| compound | space group | method | remark | result |
|---|---|---|---|---|
| AuLaCaSi₃ | Fmmm | r²SCAN | - | energy above hull (E$_{hull}$) 41 meV atom⁻¹; energy of cohesion 4.67 eV atom⁻¹; density of states at the Fermi energy 0.44 per eV per atom; bare Sommerfeld coefficient 6.24 mJ/(mol K²); crystal density 5.78 g/cc; heat of formation with spin-orbit effects included -0.776 eV atom⁻¹ |
| SrB$_{2}$O$_{5}$H$_{2}$ | P2$_{1}$, No. 4 | r²SCAN+rVV10, quasi-harmonic to first order, at constant pressure, with the electrons' part, if any | - | r2SCAN-calculated heat capacity Cp at 300 K 131 J/(mol K) |
| InV$_{2}$C | P6$_{3}$/mmc, No. 194 | PBEsol+DMFT | - | linear specific heat coefficient γ 6.676 mJ/(mol K²) |
| Ga₃CuNd | I4mm | r²SCAN | - | energy above hull (E$_{hull}$) 0.0 meV atom⁻¹; density of states at the Fermi energy 0.26 per eV per atom; bare Sommerfeld coefficient 3.05 mJ/(mol K²); crystal density 7.54 g/cc |
| NiTeSe$_{3}$ | C2/m, No. 12 | r²SCAN | - | energy above hull (E$_{hull}$) 129 meV atom⁻¹; energy of cohesion 2.97 eV atom⁻¹; density of states at the Fermi energy 0.43 per eV per atom; bare Sommerfeld coefficient 5.10 mJ/(mol K²); crystal density 5.85 g/cc; heat of formation with spin-orbit effects included -0.071 eV atom⁻¹ |
| infinite-layer NiLaO$_{2}$ | - | r²SCAN+U | - | vib. entropy (50 K) 8.4 J/(mol K); vib. entropy (100 K) 30.8 J/(mol K); vib. entropy (200 K) 73.2 J/(mol K); vib. entropy (298 K) 105.6 J/(mol K); vib. entropy (600 K) 170.0 J/(mol K); vib. entropy (1000 K) 219.6 J/(mol K) |
| non-crystalline As–S (18 at.% As and 82 at.% S) | - | r²SCAN+rVV10 | a learned potential made the glass | vibrational entropy S$_{vib}$ at 300 K 4.03 k_B per atom; zero-point vibrational energy (ZPVE) 40.7 meV atom⁻¹ |
| Zn$_{2}$AuY$_{2}$ | C2/m, No. 12 | r²SCAN | - | energy above hull (E$_{hull}$) 83 meV atom⁻¹; energy of cohesion 3.49 eV atom⁻¹; density of states at the Fermi energy 0.79 per eV per atom; bare Sommerfeld coefficient 9.30 mJ/(mol K²); crystal density 7.70 g/cc; heat of formation with spin-orbit effects included -0.591 eV atom⁻¹ |
| Ta2P5 | Pnma | r²SCAN | - | energy above hull (E$_{hull}$) 45 meV atom⁻¹; energy of cohesion 5.29 eV atom⁻¹; density of states at the Fermi energy 0.43 per eV per atom; bare Sommerfeld coefficient 7.14 mJ/(mol K²); crystal density 7.70 g/cc; heat of formation with spin-orbit effects included -0.597 eV atom⁻¹ |
| non-crystalline SbSeS (atomic ratio Sb:Se:S = 50:25:25) | - | r²SCAN+rVV10 | a learned potential made the glass | vibrational entropy S$_{vib}$ at 300 K 5.09 k_B per atom; zero-point vibrational energy (ZPVE) 25.2 meV atom⁻¹ |
| ZrPu$_{2}$Li$_{3}$S$_{6}$ | C2/m, No. 12 | r²SCAN | - | energy above hull (E$_{hull}$) 37 meV atom⁻¹; energy of cohesion 4.73 eV atom⁻¹; density of states at the Fermi energy 0.40 per eV per atom; bare Sommerfeld coefficient 11.4 mJ/(mol K²); crystal density 5.37 g/cc; heat of formation with spin-orbit effects included -1.832 eV atom⁻¹ |
| ordered Mg$_{0.5}$Zn$_{2.5}$Ga$_{4}$ | I-4, No. 82 | r²SCAN | - | energy above hull (E$_{hull}$) 67 meV atom⁻¹; energy of cohesion 2.24 eV atom⁻¹; density of states at the Fermi energy 0.15 per eV per atom; bare Sommerfeld coefficient 2.45 mJ/(mol K²); crystal density 6.16 g/cc |
| GaHfSi | Cmcm, No. 63 | r²SCAN | - | energy above hull (E$_{hull}$) 42 meV atom⁻¹; energy of cohesion 5.15 eV atom⁻¹; density of states at the Fermi energy 0.36 per eV per atom; bare Sommerfeld coefficient 2.55 mJ/(mol K²); crystal density 9.07 g/cc; heat of formation with spin-orbit effects included -0.530 eV atom⁻¹ |
| Rb2GeF6 | P-3m1 | r²SCAN | - | vib. entropy (50 K) 36.9 J/(mol K); vib. entropy (100 K) 96.3 J/(mol K); vib. entropy (200 K) 190.8 J/(mol K); vib. entropy (298 K) 261.9 J/(mol K); vib. entropy (600 K) 404.1 J/(mol K); vib. entropy (1000 K) 515.7 J/(mol K) |
| Cu5Zn4 | I4/mmm | r²SCAN | - | energy above hull (E$_{hull}$) 22 meV atom⁻¹; energy of cohesion 2.90 eV atom⁻¹; density of states at the Fermi energy 0.27 per eV per atom; bare Sommerfeld coefficient 5.67 mJ/(mol K²); crystal density 8.63 g/cc |
| Mg$_{23}$Ba$_{6}$ | Fm-3m, No. 225 | r²SCAN | - | vib. entropy (50 K) 130 J/(mol K); vib. entropy (100 K) 392 J/(mol K); vib. entropy (200 K) 800 J/(mol K); vib. entropy (298 K) 1070 J/(mol K); vib. entropy (600 K) 1563 J/(mol K); vib. entropy (1000 K) 1928 J/(mol K) |
| Pd$_{2}$BaSb$_{2}$ | P2$_{1}$/m, No. 11 | r²SCAN+rVV10 | - | energy above hull (E$_{hull}$) 0.0 meV atom⁻¹; energy of cohesion 4.22 eV atom⁻¹; density of states at the Fermi energy 0.47 per eV per atom; bare Sommerfeld coefficient 5.55 mJ/(mol K²); crystal density 8.16 g/cc; heat of formation with spin-orbit effects included -0.869 eV atom⁻¹ |
| Sc2AlN3 | P21/m | r²SCAN | - | lowest ω$_{opt}$(Γ) (< 0 if imaginary) 175.0 cm^-1; mean coefficient of linear thermal expansion at T = 300 K 8.069 10⁻⁶/K; heat-capacity-weighted average of the mode Grüneisen parameters at 300 K 1.871; molar heat capacity at constant pressure and 300 K 110.82 J/(mol K); 298.15 K entropy 86.34 J/(mol K) |
| Sr2Al6O11 | Pnnm | r²SCAN | - | heat capacity at 50 K and constant volume 40 J/(mol K); heat capacity at 100 K and constant volume 110 J/(mol K); heat capacity at 200 K and constant volume 239 J/(mol K); heat capacity at 298 K and constant volume 323 J/(mol K); heat capacity at 600 K and constant volume 422 J/(mol K); heat capacity at 1000 K and constant volume 454 J/(mol K) |
| ZnBaOSe | Cmcm, No. 63 | r²SCAN | - | heat capacity at 50 K and constant volume 33.6 J/(mol K); heat capacity at 100 K and constant volume 64.4 J/(mol K); heat capacity at 200 K and constant volume 85.2 J/(mol K); heat capacity at 298 K and constant volume 92.0 J/(mol K); heat capacity at 600 K and constant volume 97.6 J/(mol K); heat capacity at 1000 K and constant volume 98.8 J/(mol K) |
| SnGa$_{2}$In | Pmmn, No. 59 | r²SCAN | - | energy above hull (E$_{hull}$) 116 meV atom⁻¹; energy of cohesion 2.72 eV atom⁻¹; density of states at the Fermi energy 0.44 per eV per atom; bare Sommerfeld coefficient 4.12 mJ/(mol K²); crystal density 6.75 g/cc; heat of formation with spin-orbit effects included 0.117 eV atom⁻¹ |
| ZnDyRbTe$_{3}$ | Cmcm, No. 63 | r²SCAN+rVV10 | - | heat capacity at 50 K and constant volume 83.4 J/(mol K); heat capacity at 100 K and constant volume 124.8 J/(mol K); heat capacity at 200 K and constant volume 142.8 J/(mol K); heat capacity at 298 K and constant volume 146.4 J/(mol K); heat capacity at 600 K and constant volume 148.8 J/(mol K); heat capacity at 1000 K and constant volume 149.4 J/(mol K) |
| AlPt$_{3}$Hf | C2/m, No. 12 | r²SCAN | - | energy above hull (E$_{hull}$) 108 meV atom⁻¹; energy of cohesion 6.47 eV atom⁻¹; density of states at the Fermi energy 0.30 per eV per atom; bare Sommerfeld coefficient 3.60 mJ/(mol K²); crystal density 16.05 g/cc; heat of formation with spin-orbit effects included -1.037 eV atom⁻¹ |
| NiFeMo | C2/m, No. 12 | r²SCAN | - | energy above hull (E$_{hull}$) 188 meV atom⁻¹; energy of cohesion 4.86 eV atom⁻¹; density of states at the Fermi energy 0.71 per eV per atom; bare Sommerfeld coefficient 5.04 mJ/(mol K²); crystal density 9.32 g/cc |